Simulation summary

- manganese silicide Mn₃Si in Fm3̄m: r2SCAN, for the best-conducting or the mean polarisation (remark: above a zero of ε1 at 0.77 eV that is too damped to count) lowest plasmon energy for the most conductive or the average polarisation 21.41 eV
- gallium titanium oxide Ga₂TiO₅ in C2/c: DFT (r2SCAN) max. polar LO freq. 821 cm-1
- nickel vanadium oxide NiV₃O₈ in P1: r2SCAN+U and HSE06 high-frequency relative permittivity 5.62, ionic dielectric constant ε_ion 21.5, optical index n 2.37, n_max − n_min 0.300, normal-incidence reflectivity from ε_∞ 0.165, α_e 19.8 Å³ per formula unit
- BiSnSbO₆ in P3̄1c, niobium substituting for tin: DD-RSH-CAM (0/+1) level relative to the valence band maximum 3.15 eV, (-1/0) level relative to the valence band maximum 4.21 eV
- K₂GeSb₂ in Ibam: r2SCAN+rVV10 bulk modulus B_0 19 GPa
- Sb(0001) on a ZrO₂(100) (polar orthorhombic hafnia type) substrate: r2SCAN+rVV10 with HSE06 band edges electron barrier height 1.72 eV
- germanium-arsenic-tellurium glass (18 at.% Ge, 42 at.% As and 40 at.% Te): r2SCAN+rVV10 (remark: a learned potential made the glass; this method failed its lab check; its conductivities tend to be low) κ_AF at 600 K 0.137 W/(m·K)
- intermetallic CaY₂Rh₉ in R3̄m: DFT (r2SCAN) main component V_zz of the EFG tensor at Ca 2.55 ×10²¹ V/m², asymmetry parameter of the electric field gradient at Ca 0.00, Ca quadrupolar coupling constant C_Q (absolute value) 2.52 MHz, maximum calcium nuclear quadrupole resonance (NQR) frequency 0.540 MHz, main component V_zz of the EFG tensor at Y 2.87 ×10²¹ V/m², asymmetry parameter of the electric field gradient at Y 0.00
- BeO in P42/mnm, +1.5% biaxial strain in the (110) plane: HSE06+BSE lowest direct exciton binding energy 0.654 eV, energy of the first bright exciton 8.247 eV, n(589 nm) with excitonic effects 1.744; vs observed: unstrained BeO (bromellite (wurtzite type), P63mc): refractive index = 1.719 (at 589 nm); unstrained BeO (wurtzite, P63mc): exciton binding energy = 175 meV
- B2 MgAg in Pm-3m, (111) surface, ending in half a plane of Ag over Mg: DFT (r2SCAN) outward shift δz of outer Ag atoms with respect to mid-slab -0.41 angstrom
- In₀.₇₅Al₀.₂₅P/AlAs₀.₈₇₅P₀.₁₂₅ interface on a (001) GaAs substrate: HSE06 with spin–orbit coupling band offset CBM(AlAs₀.₈₇₅P₀.₁₂₅) − CBM(In₀.₇₅Al₀.₂₅P) -0.097 eV, band offset VBM(In₀.₇₅Al₀.₂₅P) − VBM(AlAs₀.₈₇₅P₀.₁₂₅) 0.069 eV, calculated bandgap of In₀.₇₅Al₀.₂₅P 2.002 eV, calculated bandgap of AlAs₀.₈₇₅P₀.₁₂₅ 1.974 eV
- C₁₂H₂₀N₆O₈S₂Zn in C2/m: r2SCAN+rVV10 shifted to the HSE06 gap direct optical absorption onset E_onset at 10 μm⁻¹ 3.43 eV, direct absorption coefficient at 589 nm 0.00 per μm, ideal solar cell efficiency for a 0.5 μm thick absorber with direct absorption only 3.9 %
- Ba₄CaSb₃O₁₂ in Im3̄m: DFT (r2SCAN) (remark: metallic, and in good metals electrons carry most of the heat) B/G ratio 1.60, longitudinal elastic wave velocity (v_l) 6.12 km/s, transverse wave speed c_T 3.57 km/s, average sound speed v_avg 3.96 km/s, Debye temperature (Θ_D) 481 K, κ_min 1.2 W/(m·K)
- SmGdCrNiSi4 in Pmmn, (101) surface: DFT (r2SCAN) γ_surf 1.62 J/m2
- Ba2SiTe2Se2 in P21/m, at 600 K: r2SCAN+rVV10 phonon thermal conductivity (κ_ph) 0.59 W/(m·K), κ_lat without phonon-isotope scattering 0.59 W/(m·K), phonon thermal conductivity κ_ph in grains of size 100 nm 0.52 W/(m·K), phononic thermal diffusivity 0.48 mm²/s, ρc_v 1.23 MJ/(m³ K), heat-capacity-weighted mean anharmonic linewidth relative to frequency (%) 5.0
- Hf-Y-Al-Ti-O glass (cation ratio Hf:Y:Al:Ti = 54:24:11:11): r2SCAN+rVV10 (remark: a learned potential made the glass) ρ 7.30 g/cc
- Pd4Pt5Sn4 in I4/m: DFT (r2SCAN) unscreened Drude ħω_p 3.77 eV, smallest principal Drude plasma energy ħω_p 3.65 eV, −ε_1/ε_2 at 633 nm 0.21, solar absorptance of an opaque sample 41 %, visible transmittance T_vis at a film thickness of 10 nm 26 %, width of the hyperbolic region 0.00 eV
- In2S3, Cl substituting for S (site 3 of 3) in a sheet, 1 in 12: DFT (r2SCAN) (remark: doubtful) net spin magnetic moment per cell 0.333 Bohr magnetons, largest on-site spin moment 0.070 Bohr magnetons
- SnGeMoO₆ in P4₂nm: r2SCAN and HSE06 max. polar LO freq. 775 cm-1
- sodium titanium chloride Na₂Ti₃Cl₈ in C2/m: r2SCAN+U elastic constant C11 41.0 GPa, elastic constant C12 16.6 GPa, elastic constant C13 14.9 GPa, elastic constant C22 43.0 GPa, elastic constant C23 14.9 GPa, elastic constant C33 45.7 GPa
- lanthanum iridium antimonide LaIrSb in I4₁md: MS-PBEl formation energy from the elements -0.85 eV/atom
- intermetallic Rh₃Zn in Imm2, -0.75% biaxial strain in the (100) plane: DFT (PBEsol) atomic volume 13.3 Å^3/atom
- CaMg5Se6 in C2/m: DFT (r2SCAN) bulk modulus B_0 63 GPa
- lithium barium niobium oxide LiBa₅Nb₄O₁₅ in R3̄m: DFT (r2SCAN) magnetic moment 0.04 μ_B/atom